First-principles data

crystal  space group  case  method  remark  result
lead monotelluride (PbTe)  P6<sub>3</sub>/mmc  electrons  HSE06 with spin–orbit coupling  -  S (300 K, doping 1e+20 cm⁻³) -34 uV/K
ordered In<sub>0.125</sub>Ga<sub>0.875</sub>N  Cm  electrons  r²SCAN with spin–orbit coupling  -  S (300 K, doping 1e+18 cm⁻³) -265 uV/K; S (300 K, doping 1e+19 cm⁻³) -101 uV/K; S (300 K, doping 1e+20 cm⁻³) -27 uV/K
Bi<sub>2</sub>Mg<sub>6</sub>NP  Fm-3m  electrons  HSE06 with spin–orbit coupling  -  S (300 K, doping 1e+18 cm⁻³) -340 uV/K; S (300 K, doping 1e+19 cm⁻³) -205 uV/K; S (300 K, doping 1e+20 cm⁻³) -76 uV/K
ordered In<sub>0.5</sub>Al<sub>0.5</sub>As  R3m  holes  HSE06 with spin–orbit coupling  -  S (300 K, doping 1e+18 cm⁻³) 365 uV/K; S (300 K, doping 1e+19 cm⁻³) 191 uV/K; S (300 K, doping 1e+20 cm⁻³) 95 uV/K; S (300 K, doping 1e+21 cm⁻³) 33 uV/K
Ge<sub>5</sub>Ru<sub>3</sub>Y<sub>2</sub>  Ibam  electrons  r²SCAN with spin–orbit coupling  The undoped crystal's own electrons and holes change the coefficient by 10 μV/K or more up to 10²¹ per cm³ at 300 K, up to 10²¹ at 600 K and up to 10²¹ at 900 K, and the second set's often at heavier doping and lower temperature too. Those values, of which some even have their sign reversed, hang on the overlap, and on giving electrons and holes the same relaxation time. HSE06 gives these bands no gap  S (300 K, doping 1e+18 cm⁻³) 6 uV/K; S (300 K, doping 1e+19 cm⁻³) 5 uV/K; S (300 K, doping 1e+20 cm⁻³) -7 uV/K; S (300 K, doping 1e+21 cm⁻³) -19 uV/K
As<sub>2</sub>BaO<sub>7</sub>Zn  P2<sub>1</sub>/c  holes  HSE06 with spin–orbit coupling  The holes are so heavy that they may hop rather than move in bands, which the calculation assumes  S (300 K, doping 1e+18 cm⁻³) 745 uV/K; S (300 K, doping 1e+19 cm⁻³) 547 uV/K; S (300 K, doping 1e+20 cm⁻³) 349 uV/K; S (300 K, doping 1e+21 cm⁻³) 157 uV/K
AlCdSbSe  R3m  holes  HSE06 with spin–orbit coupling  -  S (300 K, doping 1e+18 cm⁻³) 360 uV/K; S (300 K, doping 1e+19 cm⁻³) 178 uV/K; S (300 K, doping 1e+20 cm⁻³) 68 uV/K; S (300 K, doping 1e+21 cm⁻³) 26 uV/K
Mg2HgZnS4  I-42m  holes  r²SCAN with spin–orbit coupling  -  S (300 K, doping 1e+18 cm⁻³) 617 uV/K; S (300 K, doping 1e+19 cm⁻³) 421 uV/K; S (300 K, doping 1e+20 cm⁻³) 236 uV/K; S (300 K, doping 1e+21 cm⁻³) 96 uV/K
magnesium metagermanate (MgGeO<sub>3</sub>)  P2<sub>1</sub>/m  holes  r²SCAN with spin–orbit coupling  -  S (300 K, doping 1e+18 cm⁻³) 771 uV/K; S (300 K, doping 1e+19 cm⁻³) 573 uV/K; S (300 K, doping 1e+20 cm⁻³) 376 uV/K; S (300 K, doping 1e+21 cm⁻³) 192 uV/K
Bi<sub>3</sub>SbSe<sub>6</sub>  P2<sub>1</sub>/m  holes  HSE06 with spin–orbit coupling  -  S (300 K, doping 1e+18 cm⁻³) 582 uV/K; S (300 K, doping 1e+19 cm⁻³) 385 uV/K; S (300 K, doping 1e+20 cm⁻³) 196 uV/K; S (300 K, doping 1e+21 cm⁻³) 34 uV/K
strontium cyanate (SrC<sub>2</sub>O<sub>2</sub>N<sub>2</sub>)  R3c  holes  r²SCAN with spin–orbit coupling  -  S (300 K, doping 1e+18 cm⁻³) 781 uV/K; S (300 K, doping 1e+19 cm⁻³) 583 uV/K; S (300 K, doping 1e+20 cm⁻³) 384 uV/K; S (300 K, doping 1e+21 cm⁻³) 176 uV/K
stannic selenide (SnSe<sub>2</sub>)  Fd-3m  holes  HSE06 with spin–orbit coupling  -  S (300 K, doping 1e+18 cm⁻³) 715 uV/K; S (300 K, doping 1e+19 cm⁻³) 517 uV/K; S (300 K, doping 1e+20 cm⁻³) 320 uV/K; S (300 K, doping 1e+21 cm⁻³) 126 uV/K
sillenite-type bismuth silicon oxide  -  electrons  HSE06 with spin–orbit coupling  -  S (300 K, doping 1e+18 cm⁻³) -538 uV/K; S (300 K, doping 1e+19 cm⁻³) -341 uV/K; S (300 K, doping 1e+20 cm⁻³) -156 uV/K; S (300 K, doping 1e+21 cm⁻³) -42 uV/K
β-Li2TiO3  C2/c  electrons  r²SCAN with spin–orbit coupling  -  S (300 K, doping 1e+18 cm⁻³) -666 uV/K; S (300 K, doping 1e+19 cm⁻³) -468 uV/K; S (300 K, doping 1e+20 cm⁻³) -275 uV/K; S (300 K, doping 1e+21 cm⁻³) -107 uV/K
ordered HfSe<sub>1.5</sub>S<sub>1.5</sub>  Pm  holes  HSE06 with spin–orbit coupling  -  S (300 K, doping 1e+18 cm⁻³) 474 uV/K; S (300 K, doping 1e+19 cm⁻³) 279 uV/K; S (300 K, doping 1e+20 cm⁻³) 107 uV/K; S (300 K, doping 1e+21 cm⁻³) 20 uV/K
Ca6Si2NF  Fm-3m  electrons  r²SCAN with spin–orbit coupling  The undoped crystal's own electrons and holes change the coefficient by 10 μV/K or more up to 10¹⁸ per cm³ at 600 K and up to 10¹⁹ at 900 K, and the second set's often at heavier doping and lower temperature too. Those values, of which some even have their sign reversed, hang on the gap, and on giving electrons and holes the same relaxation time. r2SCAN usually makes a gap too narrow. HSE06 gives these bands a gap of 0.66 eV  S (300 K, doping 1e+18 cm⁻³) -345 uV/K; S (300 K, doping 1e+19 cm⁻³) -166 uV/K; S (300 K, doping 1e+20 cm⁻³) -56 uV/K
Mg3WO6  P21/c  holes  HSE06 with spin–orbit coupling  -  S (300 K, doping 1e+18 cm⁻³) 701 uV/K; S (300 K, doping 1e+19 cm⁻³) 503 uV/K; S (300 K, doping 1e+20 cm⁻³) 309 uV/K; S (300 K, doping 1e+21 cm⁻³) 136 uV/K
tetradymite-type Bi2Te2Se  R-3m  electrons  r²SCAN with spin–orbit coupling  The undoped crystal's own electrons and holes change the coefficient by 10 μV/K or more up to 10¹⁸ per cm³ at 300 K, up to 10¹⁹ at 600 K and up to 10²⁰ at 900 K, and the second set's often at heavier doping and lower temperature too. Those values hang on the gap, and on giving electrons and holes the same relaxation time. r2SCAN usually makes a gap too narrow. HSE06 gives these bands a gap of 0.27 eV  S (300 K, doping 1e+18 cm⁻³) -319 uV/K; S (300 K, doping 1e+19 cm⁻³) -165 uV/K; S (300 K, doping 1e+20 cm⁻³) -53 uV/K
AuBiSSe  R3m  electrons  HSE06 with spin–orbit coupling  -  S (300 K, doping 1e+18 cm⁻³) -352 uV/K; S (300 K, doping 1e+19 cm⁻³) -169 uV/K; S (300 K, doping 1e+20 cm⁻³) -55 uV/K
BaHf<sub>2</sub>O<sub>7</sub>Sr<sub>2</sub>  I4/mmm  electrons  r²SCAN with spin–orbit coupling  -  S (300 K, doping 1e+18 cm⁻³) -476 uV/K; S (300 K, doping 1e+19 cm⁻³) -279 uV/K; S (300 K, doping 1e+20 cm⁻³) -95 uV/K; S (300 K, doping 1e+21 cm⁻³) -21 uV/K
V2WO8  Cm  holes  HSE06 with spin–orbit coupling  -  S (300 K, doping 1e+18 cm⁻³) 644 uV/K; S (300 K, doping 1e+19 cm⁻³) 446 uV/K; S (300 K, doping 1e+20 cm⁻³) 250 uV/K; S (300 K, doping 1e+21 cm⁻³) 93 uV/K
LiNbO<sub>6</sub>W  P-42<sub>1</sub>m  holes  r²SCAN with spin–orbit coupling  -  S (300 K, doping 1e+18 cm⁻³) 622 uV/K; S (300 K, doping 1e+19 cm⁻³) 424 uV/K; S (300 K, doping 1e+20 cm⁻³) 232 uV/K; S (300 K, doping 1e+21 cm⁻³) 67 uV/K
Ba<sub>2</sub>CaGa<sub>2</sub>P<sub>4</sub>  C2/m  electrons  HSE06 with spin–orbit coupling  -  S (300 K, doping 1e+18 cm⁻³) -416 uV/K; S (300 K, doping 1e+19 cm⁻³) -227 uV/K; S (300 K, doping 1e+20 cm⁻³) -100 uV/K; S (300 K, doping 1e+21 cm⁻³) -13 uV/K
HfSeS  P3m1  electrons  r²SCAN with spin–orbit coupling  The undoped crystal's own electrons and holes change the coefficient by 10 μV/K or more up to 10¹⁸ per cm³ at 900 K, and the second set's often at heavier doping and lower temperature too. Those values hang on the gap, and on giving electrons and holes the same relaxation time. r2SCAN usually makes a gap too narrow. HSE06 gives these bands a gap of 1.28 eV  S (300 K, doping 1e+18 cm⁻³) -596 uV/K; S (300 K, doping 1e+19 cm⁻³) -399 uV/K; S (300 K, doping 1e+20 cm⁻³) -212 uV/K; S (300 K, doping 1e+21 cm⁻³) -81 uV/K
GePdS<sub>2</sub>Se  C2/m  holes  HSE06 with spin–orbit coupling  -  S (300 K, doping 1e+18 cm⁻³) 507 uV/K; S (300 K, doping 1e+19 cm⁻³) 311 uV/K; S (300 K, doping 1e+20 cm⁻³) 136 uV/K; S (300 K, doping 1e+21 cm⁻³) 32 uV/K
BaO<sub>8</sub>PdS<sub>2</sub>  C2/m  electrons  HSE06 with spin–orbit coupling  -  S (300 K, doping 1e+18 cm⁻³) -734 uV/K; S (300 K, doping 1e+19 cm⁻³) -536 uV/K; S (300 K, doping 1e+20 cm⁻³) -336 uV/K; S (300 K, doping 1e+21 cm⁻³) -126 uV/K
Ag<sub>3</sub>Hg<sub>2</sub>In<sub>3</sub>Te<sub>8</sub>  P-4  electrons  r²SCAN with spin–orbit coupling  The undoped crystal's own electrons and holes change the coefficient by 10 μV/K or more up to 10¹⁸ per cm³ at 600 K and up to 10¹⁹ at 900 K, and the second set's often at heavier doping and lower temperature too. Those values hang on the gap, and on giving electrons and holes the same relaxation time. r2SCAN usually makes a gap too narrow. HSE06 gives these bands a gap of 0.48 eV  S (300 K, doping 1e+18 cm⁻³) -96 uV/K; S (300 K, doping 1e+19 cm⁻³) -43 uV/K
NaCl-type praseodymium monophosphide  -  holes  DFT-HSE06  -  S (300 K, doping 1e+18 cm⁻³) -3 uV/K; S (300 K, doping 1e+19 cm⁻³) -2 uV/K; S (300 K, doping 1e+20 cm⁻³) 1 uV/K; S (300 K, doping 1e+21 cm⁻³) 20 uV/K
BaSr4O5  C2/m  electrons  r²SCAN with spin–orbit coupling  -  S (300 K, doping 1e+18 cm⁻³) -500 uV/K; S (300 K, doping 1e+19 cm⁻³) -308 uV/K; S (300 K, doping 1e+20 cm⁻³) -140 uV/K; S (300 K, doping 1e+21 cm⁻³) -39 uV/K
MgHg2Se2S  Cmc21  electrons  HSE06 with spin–orbit coupling  -  S (300 K, doping 1e+18 cm⁻³) -231 uV/K; S (300 K, doping 1e+19 cm⁻³) -81 uV/K; S (300 K, doping 1e+20 cm⁻³) -23 uV/K
thortveitite-type In2Ge2O7  C2/m  electrons  r²SCAN with spin–orbit coupling  -  S (300 K, doping 1e+18 cm⁻³) -325 uV/K; S (300 K, doping 1e+19 cm⁻³) -145 uV/K; S (300 K, doping 1e+20 cm⁻³) -39 uV/K
B20 AlPt  P2<sub>1</sub>3  electrons  r²SCAN with spin–orbit coupling  The undoped crystal's own electrons and holes change the coefficient by 10 μV/K or more up to 10²¹ per cm³ at 300 K, up to 10²¹ at 600 K and up to 10²¹ at 900 K, and the second set's often at heavier doping and lower temperature too. Those values, of which some even have their sign reversed, hang on the overlap, and on giving electrons and holes the same relaxation time. HSE06 gives these bands no gap  S (300 K, doping 1e+18 cm⁻³) 20 uV/K; S (300 K, doping 1e+19 cm⁻³) 20 uV/K; S (300 K, doping 1e+20 cm⁻³) 19 uV/K; S (300 K, doping 1e+21 cm⁻³) 2 uV/K